First-principles data

[DFT-r2SCAN] EuB2O4Cl in P-1: NV (300 K) = 4.3e+20 cm⁻³, energy separation to the next valence band of the same spin = 0.15 eV, absolute energy difference between the majority- and minority-spin VBMs = 0.10 eV
[r2SCAN+U+rVV10] CoSeO₄·5H₂O in P1̄: NV (300 K) = 5.9e+20 cm⁻³, energy separation to the next valence band of the same spin = 0.00 eV, absolute energy difference between the majority- and minority-spin VBMs = 0.35 eV
[r2SCAN+U] Tl₃CrF₆ in P2₁/c: NV (300 K) = 2.4e+20 cm⁻³, energy separation to the next valence band of the same spin = 0.00 eV, absolute energy difference between the majority- and minority-spin VBMs = 0.83 eV
[r2SCAN+U] K2Ni3F8 in C2/m: NV (300 K) = 8.4e+20 cm⁻³, energy separation to the next valence band of the same spin = 0.04 eV, absolute energy difference between the majority- and minority-spin VBMs = 0.00 eV
[DFT-r2SCAN] Na₂CuSiS₄ in I4̄: NV (300 K) = 1.7e+20 cm⁻³, energy separation to the next valence band of the same spin = 0.00 eV, absolute energy difference between the majority- and minority-spin VBMs = 0.06 eV
[r2SCAN+U] BaMnV₂O₈ in P3̄: NV (300 K) = 9.8e+20 cm⁻³, energy separation to the next valence band of the same spin = 0.01 eV, absolute energy difference between the majority- and minority-spin VBMs = 0.02 eV
[r2SCAN+U] K₂CuUCl₈ in P2/m: NV (300 K) = 2.5e+20 cm⁻³, energy separation to the next valence band of the same spin = 0.13 eV, absolute energy difference between the majority- and minority-spin VBMs = 0.27 eV
[r2SCAN+U] BaNiF₅ in P2₁2₁2₁: NV (300 K) = 1.3e+20 cm⁻³, energy separation to the next valence band of the same spin = 0.00 eV, absolute energy difference between the majority- and minority-spin VBMs = 0.90 eV
[r2SCAN+U] KNi₃AlSi₃O₁₀(OH)₂ in P1: NV (300 K) = 1.8e+20 cm⁻³, energy separation to the next valence band of the same spin = 0.00 eV, absolute energy difference between the majority- and minority-spin VBMs = 0.80 eV
[r2SCAN+U] Fe₂(O₂)F₅ in Imma: NV (300 K) = 2.2e+20 cm⁻³, energy separation to the next valence band of the same spin = 0.00 eV, absolute energy difference between the majority- and minority-spin VBMs = 1.11 eV
[r2SCAN+U] AgMnF₄ in I4₁md: NV (300 K) = 6.9e+19 cm⁻³, energy separation to the next valence band of the same spin = 0.27 eV, absolute energy difference between the majority- and minority-spin VBMs = 0.35 eV